Computed values

* Pt3Ga3Ge4 (platinum gallium germanide) (Im-3m, cubic): r2SCAN net magnetic moment 0.00 μB per formula unit
* intermetallic NaCdBi (Pnma, orthorhombic): r2SCAN+rVV10 total magnetic moment per formula unit 0.00 μ_B
* kesterite Cu2BeSnSe4: r2SCAN+rVV10 net moment 0.00 μB/formula unit
* NdCr19O48 (neodymium chromium oxide) (P1, triclinic): r2SCAN+U (remark: 4f moments left out) total spin moment 3.00 μB/formula unit
* LaAuO2 (lanthanum gold oxide) (P21/m, monoclinic): r2SCAN net moment per formula unit 0.00 μB
* LiCuRhF6 (C2/c): r2SCAN M_tot 0.00 μB per formula unit
* CrVZrN3 (chromium vanadium zirconium nitride) (P3m1, trigonal): LDA (remark: another spin order may be lower) net moment per formula unit 1.90 μB
* intermetallic TiCo2Al (P4/mmm, tetragonal): PBE (remark: another spin order may be lower) magnetic moment per formula unit 0.98 μB
* Y8Ge5Sb (I-4): r2SCAN (remark: the magnetic order is undecided) net moment per formula unit 0.75 μB
* TlAgMnSnI6 (R3, rhombohedral): PBEsol (remark: another spin order may be lower) total magnetic moment per formula unit 5.0 μB
* Pb3FeAs8O24 (P-31m, trigonal): r2SCAN+U+rVV10 (remark: the magnetic order is undecided) total spin moment 4.00 μB per formula unit
* LiNdSi (lithium neodymium silicide) (P4/nmm, tetragonal): vdW-DF-cx (remark: 4f moments left out) magnetic moment 0.00 μB/formula unit
* AgCrSi2O6 (C2/c): PBE+U net moment 3.0 μB/formula unit
* SrZrSb (strontium zirconium antimonide) (P4/nmm, tetragonal): r2SCAN net magnetic moment 0.00 μB per formula unit
* Pd8CuGe2 (palladium copper germanide) (Immm, orthorhombic): r2SCAN net moment per formula unit 0.00 μB
* Y4AsP2 (I-42d, tetragonal): r2SCAN magnetic moment 0.00 μB/formula unit